Computed values

At the r2SCAN+U level, MgMn6SiO12 [I41/acd] shows a nearest neighbours (Si–O) of 1.62 Å, a nearest neighbours (Mn–O) of 1.86 Å and a nearest neighbours (Mg–O) of 2.13 Å.